Computed values

Mg3Cu7Zn2 [R-3m] by r2SCAN (remark: metallic, and in good metals electrons carry most of the heat) => bulk-to-shear modulus ratio 3.13, speed of sound (longitudinal) 4.85 km s⁻¹, shear wave velocity 2.30 km s⁻¹, Debye sound velocity v_D 2.59 km s⁻¹, Debye temperature θ_D 318 K, minimum phonon thermal conductivity 0.90 W/mK
triclinic Fe3Ba2O8 [P-1] by r2SCAN+U => bulk-to-shear modulus ratio 2.42, speed of sound (longitudinal) 5.22 km s⁻¹, shear wave velocity 2.70 km s⁻¹, Debye sound velocity v_D 3.02 km s⁻¹, Debye temperature θ_D 372 K, minimum phonon thermal conductivity 1.0 W/mK
hexagonal In3Cu2RhLa3 [P-62m] by r2SCAN (remark: metallic, and in good metals electrons carry most of the heat) => bulk-to-shear modulus ratio 3.35, speed of sound (longitudinal) 3.52 km s⁻¹, shear wave velocity 1.62 km s⁻¹, Debye sound velocity v_D 1.83 km s⁻¹, Debye temperature θ_D 190 K, minimum phonon thermal conductivity 0.46 W/mK
AgVTeO5 [P21/c] by r2SCAN => bulk-to-shear modulus ratio 2.51, speed of sound (longitudinal) 3.61 km s⁻¹, shear wave velocity 1.84 km s⁻¹, Debye sound velocity v_D 2.06 km s⁻¹, Debye temperature θ_D 255 K, minimum phonon thermal conductivity 0.70 W/mK
perite BiPbO2Cl by r2SCAN => bulk-to-shear modulus ratio 2.20, speed of sound (longitudinal) 3.21 km s⁻¹, shear wave velocity 1.71 km s⁻¹, Debye sound velocity v_D 1.91 km s⁻¹, Debye temperature θ_D 210 K, minimum phonon thermal conductivity 0.50 W/mK
monoclinic Ca2N2S [C2/c] by r2SCAN => bulk-to-shear modulus ratio 1.97, speed of sound (longitudinal) 6.32 km s⁻¹, shear wave velocity 3.48 km s⁻¹, Debye sound velocity v_D 3.87 km s⁻¹, Debye temperature θ_D 445 K, minimum phonon thermal conductivity 1.1 W/mK
orthorhombic MoW5V6 [Immm] by r2SCAN (remark: metallic, and in good metals electrons carry most of the heat) => bulk-to-shear modulus ratio 4.12, speed of sound (longitudinal) 5.15 km s⁻¹, shear wave velocity 2.20 km s⁻¹, Debye sound velocity v_D 2.49 km s⁻¹, Debye temperature θ_D 305 K, minimum phonon thermal conductivity 0.90 W/mK
orthorhombic Sn2PdIr [Pmc2_1] by r2SCAN (remark: metallic, and in good metals electrons carry most of the heat) => bulk-to-shear modulus ratio 2.40, speed of sound (longitudinal) 3.93 km s⁻¹, shear wave velocity 2.03 km s⁻¹, Debye sound velocity v_D 2.28 km s⁻¹, Debye temperature θ_D 252 K, minimum phonon thermal conductivity 0.62 W/mK
Ca3AgGa3Ge2 [P-62m] by r2SCAN (remark: metallic, and in good metals electrons carry most of the heat) => bulk-to-shear modulus ratio 1.40, speed of sound (longitudinal) 4.78 km s⁻¹, shear wave velocity 2.89 km s⁻¹, Debye sound velocity v_D 3.20 km s⁻¹, Debye temperature θ_D 345 K, minimum phonon thermal conductivity 0.77 W/mK
orthorhombic GaRu4V3 [Pmmm] by r2SCAN (remark: metallic, and in good metals electrons carry most of the heat) => bulk-to-shear modulus ratio 2.20, speed of sound (longitudinal) 6.43 km s⁻¹, shear wave velocity 3.42 km s⁻¹, Debye sound velocity v_D 3.82 km s⁻¹, Debye temperature θ_D 480 K, minimum phonon thermal conductivity 1.3 W/mK
orthorhombic Zn11Tb3 [Immm] by r2SCAN (remark: metallic, and in good metals electrons carry most of the heat) => bulk-to-shear modulus ratio 1.93, speed of sound (longitudinal) 4.21 km s⁻¹, shear wave velocity 2.33 km s⁻¹, Debye sound velocity v_D 2.60 km s⁻¹, Debye temperature θ_D 298 K, minimum phonon thermal conductivity 0.73 W/mK
orthorhombic Ga2BaTe4 [Cccm] by r2SCAN+rVV10 => bulk-to-shear modulus ratio 1.65, speed of sound (longitudinal) 2.93 km s⁻¹, shear wave velocity 1.70 km s⁻¹, Debye sound velocity v_D 1.88 km s⁻¹, Debye temperature θ_D 172 K, minimum phonon thermal conductivity 0.33 W/mK
monoclinic Mo2MnBa3O9 [C2] by r2SCAN+U => bulk-to-shear modulus ratio 1.87, speed of sound (longitudinal) 5.93 km s⁻¹, shear wave velocity 3.31 km s⁻¹, Debye sound velocity v_D 3.68 km s⁻¹, Debye temperature θ_D 457 K, minimum phonon thermal conductivity 1.2 W/mK
tetragonal GaZnCu2Te4 [I-42m] by r2SCAN+rVV10 (remark: metallic, and in good metals electrons carry most of the heat) => bulk-to-shear modulus ratio 2.92, speed of sound (longitudinal) 3.73 km s⁻¹, shear wave velocity 1.81 km s⁻¹, Debye sound velocity v_D 2.03 km s⁻¹, Debye temperature θ_D 203 K, minimum phonon thermal conductivity 0.46 W/mK
La2MgPt4Si3 [P-4m2] by r2SCAN (remark: metallic, and in good metals electrons carry most of the heat) => bulk-to-shear modulus ratio 3.29, speed of sound (longitudinal) 4.31 km s⁻¹, shear wave velocity 2.01 km s⁻¹, Debye sound velocity v_D 2.26 km s⁻¹, Debye temperature θ_D 253 K, minimum phonon thermal conductivity 0.65 W/mK
tetragonal ZnPd3La2Si4 [P-4m2] by r2SCAN (remark: metallic, and in good metals electrons carry most of the heat) => bulk-to-shear modulus ratio 2.09, speed of sound (longitudinal) 5.31 km s⁻¹, shear wave velocity 2.87 km s⁻¹, Debye sound velocity v_D 3.21 km s⁻¹, Debye temperature θ_D 362 K, minimum phonon thermal conductivity 0.88 W/mK
orthorhombic FeBa3O5 [Pnma] by r2SCAN+U => bulk-to-shear modulus ratio 2.27, speed of sound (longitudinal) 4.27 km s⁻¹, shear wave velocity 2.25 km s⁻¹, Debye sound velocity v_D 2.52 km s⁻¹, Debye temperature θ_D 288 K, minimum phonon thermal conductivity 0.72 W/mK
orthorhombic CuPtRhTi [Pmmm] by r2SCAN (remark: metallic, and in good metals electrons carry most of the heat) => bulk-to-shear modulus ratio 2.20, speed of sound (longitudinal) 5.42 km s⁻¹, shear wave velocity 2.88 km s⁻¹, Debye sound velocity v_D 3.22 km s⁻¹, Debye temperature θ_D 400 K, minimum phonon thermal conductivity 1.1 W/mK
orthorhombic SnCsPS4 [Pnma] by r2SCAN+rVV10 => bulk-to-shear modulus ratio 3.77, speed of sound (longitudinal) 2.77 km s⁻¹, shear wave velocity 1.23 km s⁻¹, Debye sound velocity v_D 1.39 km s⁻¹, Debye temperature θ_D 138 K, minimum phonon thermal conductivity 0.32 W/mK
cubic InLaF6 [Fm-3m] by r2SCAN => bulk-to-shear modulus ratio 2.90, speed of sound (longitudinal) 5.56 km s⁻¹, shear wave velocity 2.70 km s⁻¹, Debye sound velocity v_D 3.04 km s⁻¹, Debye temperature θ_D 326 K, minimum phonon thermal conductivity 0.79 W/mK
triclinic C13H15NO2 [P-1] by r2SCAN+rVV10 => bulk-to-shear modulus ratio 2.29, speed of sound (longitudinal) 3.96 km s⁻¹, shear wave velocity 2.08 km s⁻¹, Debye sound velocity v_D 2.33 km s⁻¹, Debye temperature θ_D 339 K, minimum phonon thermal conductivity 1.1 W/mK
tetragonal ZnCu4 [I4/m] by r2SCAN (remark: metallic, and in good metals electrons carry most of the heat) => bulk-to-shear modulus ratio 2.99, speed of sound (longitudinal) 4.94 km s⁻¹, shear wave velocity 2.38 km s⁻¹, Debye sound velocity v_D 2.67 km s⁻¹, Debye temperature θ_D 349 K, minimum phonon thermal conductivity 1.0 W/mK
C13H15NOS2 [P21] by r2SCAN+rVV10 => bulk-to-shear modulus ratio 2.47, speed of sound (longitudinal) 3.23 km s⁻¹, shear wave velocity 1.66 km s⁻¹, Debye sound velocity v_D 1.86 km s⁻¹, Debye temperature θ_D 260 K, minimum phonon thermal conductivity 0.81 W/mK
CrFe5 [C2/m] by r2SCAN (remark: metallic, and in good metals electrons carry most of the heat) => bulk-to-shear modulus ratio 1.81, speed of sound (longitudinal) 5.86 km s⁻¹, shear wave velocity 3.31 km s⁻¹, Debye sound velocity v_D 3.68 km s⁻¹, Debye temperature θ_D 480 K, minimum phonon thermal conductivity 1.3 W/mK